First-principles data

the BaSn2S5 (012) surface (Pccn) was studied in r²SCAN, where its surface energy equals 0.33 J/m².
the Hf2Pt3Zn (001) surface (P4mm) was studied in r²SCAN, where its surface energy equals 1.87 J/m².
the EuAuIn2 (021) surface (Cmcm) (Eu termination above In) was studied in r²SCAN, where its surface energy equals 0.78 J/m².
Within r²SCAN, the (001) surface of Hf2MnIn (P4/mmm) is found to have a surface energy of 1.37 J/m².
The (112) surface of Cu3GeTe4 (I-42m) was studied in r2SCAN+rVV10, where its surface energy equals 0.56 J/m².
The (001) surface of Pd4P (I41/a) (5.6 Å film) was studied in mBEEF (remark: doubtful: it includes the strain energy of another functional's geometry), where its surface energy equals 1.33 J/m².
Within r²SCAN, the (110) surface of Ba4Pd3 (I-43d) is found to have a surface energy of 0.53 J/m².
Within r2SCAN+rVV10, the (031) surface of Er6CoTe2 (Amm2) is found to have a surface energy of 1.03 J/m².
Within PBEsol, the (011) surface of CoPd5Si3 (Amm2) (no spin) is found to have a surface energy of 1.76 J/m².
the cubic inverse perovskite Ca3SiO (100) surface (a half layer of Ca2O termination above CaSi) was studied in r²SCAN (remark: The ionisation energy lies outside the usual range, so it may be wrong), where its surface energy equals 1.03 J/m².
Within r²SCAN, the (110) surface of KBH4 (P42/nmc) (ending in 2 H over KB) is found to have a surface energy of 0.13 J/m².
the TaRu2 (103) surface (Pnma) was studied in r2SCAN+rVV10, where its surface energy equals 3.41 J/m².
the Zr6NiAl2 (10-10) surface (P-62m) (spin-paired calculation) was studied in r²SCAN, where its surface energy equals 1.94 J/m².
the ZrTi2C2 (0001) surface (R-3m) (Ti termination above C) was studied in r²SCAN, where its surface energy equals 1.70 J/m².
the Cs2KRhCl6 (110) surface (Fm-3m) (11.2-Å-thick slab) was studied in SG4 (remark: doubtful: it includes the strain energy of another functional's geometry), where its surface energy equals 0.18 J/m².
The (01-15) surface of MgBe5N4 (R3m) was studied in r²SCAN (remark: may be polar), where its surface energy equals 1.40 J/m².
The (30-1) surface of Ba3Pt2Zn2As4 (C2/m) was studied in r²SCAN (remark: perhaps lowered by a distortion), where its surface energy equals 0.54 J/m².
Within r2SCAN+rVV10, the In2Se5 (001) surface (C2/m) (remark: perhaps lowered by a distortion) is found to have a surface energy of 0.19 J/m².
Within r²SCAN, the Gd3Pt (031) surface (Pnma) is found to have a surface energy of 0.95 J/m².
Within r²SCAN, the (001) surface of K3LiGe2Si2 (Pnma) is found to have a surface energy of 0.26 J/m².
Within r2SCAN+D4, the Pt4HfS6 (111) surface (C2/m) is found to have a surface energy of 0.82 J/m².
Within r²SCAN, the Hf3ZrN4 (310) surface (Pm-3m) is found to have a surface energy of 2.17 J/m².
Within r²SCAN, the In2Al3P2As3 (100) surface (Imm2) (8.1-Å-thick slab) is found to have a surface energy of 0.75 J/m².
Within r²SCAN, the LaRu2Si2N (103) surface (I4/mmm) is found to have a surface energy of 1.82 J/m².